* La2Ti2HfZrPt4 (C222): OFR2 cell volume V 432.2 Å³, number of formula units Z 2, volume per atom 21.61 Å³
* BaPd2InAl (P4/nmm): r2SCAN meta-GGA unit cell volume (10 atoms) 228.4 Å³, volume per atom 22.84 Å³
* La3Ni2Ge2 (Immm): GGA-PBEsol conventional cell volume (Z = 2) 318.6 Å³
* Tl2Pb2O3 (P21/c): r2SCAN meta-GGA volume of the unit cell 626.6 Å³, number of atoms in the cell 28, volume per atom 22.38 Å³
* Sc2TaN3 (P63/mmc): r2SCAN meta-GGA unit cell volume 130.7 Å³, number of atoms in the cell 12, volume per atom 10.89 Å³
* In3GaBi4 (P-43m): r2SCAN+rVV10 unit cell volume 259.3 Å³, number of formula units Z 1, volume per atom 32.41 Å³
* ThNi2Ge2 (I4/mmm): r2SCAN meta-GGA cell volume 167.5 Å³, number of formula units Z 2
* ZnHfN2 (P3m1): GGA-PBEsol volume of the unit cell 47.37 Å³, number of formula units Z 1
* Si2CGe (R3m): r2SCAN meta-GGA volume of the unit cell (hexagonal axes) 182.4 Å³, number of atoms in the cell 12
* 1T-Sc2CCl2: r2SCAN+D3(BJ) volume of the conventional unit cell (5 atoms) 89.83 Å³, volume per atom 17.97 Å³
* Y4NiMn3O12 (P-1): r2SCAN meta-GGA unit-cell volume (Z = 1) 220.0 Å³, volume per atom 11.00 Å³
* CoSnF7 (C2221): r2SCAN+U+rVV10 volume of the conventional unit cell (Z = 4) 437.0 Å³
* HfAu (P4/nmm): r2SCAN meta-GGA volume of the conventional unit cell 77.04 Å³, number of formula units Z 2
* ReTcTe4 (P-1): r2SCAN+rVV10 cell volume V 307.8 Å³, number of atoms in the cell 12, volume per atom 25.65 Å³
* LaNi3Si3 (Pm-3n): r2SCAN meta-GGA unit cell volume 241.6 Å³, number of formula units Z 2
* MgTiO3 (Cmc21): rigid-ion Morse (force field) unit cell volume 209.0 Å³, number of atoms in the cell 20
* V2IrNiSi2 (R3m): PET-OMat-S (machine-learned potential) volume of the conventional unit cell (hexagonal axes, 18 atoms) 266.4 Å³
* La5TlSe3S (Cm): r2SCAN meta-GGA volume of the conventional unit cell 586.4 Å³, number of atoms in the cell 20, volume per atom 29.32 Å³
* double perovskite Ba2LuTaO6: PBE0 volume of the unit cell 589.2 Å³, number of formula units Z 4
* Sr2LaFe2O7 (I4/mmm): r2SCAN+U conventional cell volume (24 atoms) 305.5 Å³, volume per atom 12.73 Å³
* Th3IrTe2 (C2/m): r2SCAN meta-GGA cell volume V 747.8 Å³, number of formula units Z 4
* Ge (I4/mmm): r2SCAN meta-GGA unit cell volume 37.17 Å³, number of atoms in the cell 2
* Hg4SSe2Te (P3m1): DFT-LDA cell volume V 227.3 Å³, number of formula units Z 1, volume per atom 28.41 Å³
* antiperovskite Mn3GaC: optB86b-vdW volume of the conventional unit cell 54.25 Å³, number of formula units Z 1, volume per atom 10.85 Å³
* zinc-blende CdO: SevenNet-0+D3(BJ) (machine-learned potential) unit cell volume 133.2 Å³, number of formula units Z 4
* Mg2Pt3Si (R-3m): r2SCAN meta-GGA conventional cell volume (hexagonal axes, 18 atoms) 288.3 Å³
* Ag5Cu (P4/mmm): AM05 unit cell volume 95.42 Å³, number of formula units Z 1
* K2TeSe3 (Cc): r2SCAN+rVV10 volume of the conventional unit cell 811.9 Å³, number of atoms in the cell 24
* LiPt (P-6m2): r2SCAN meta-GGA unit-cell volume (2 atoms) 27.36 Å³
* Cu3ZnTe4 (P-43m): r2SCAN meta-GGA unit cell volume 192.3 Å³, number of atoms in the cell 8
* Ni3Fe2Co2 (Imm2): MEAM (force field) volume of the conventional unit cell (Z = 2) 158.1 Å³
* face-centered cubic Ru: GGA-PBEsol volume of the unit cell 53.43 Å³, number of atoms in the cell 4